Mg3Pt4Zn in P4/mmm; DFT (r2SCAN); density ρ: 12.65 g cm⁻³; energy relative to competing phases: -2 meV/atom; energy of cohesion: 4.51 eV/atom; density of states at the Fermi energy: 0.21 per eV per atom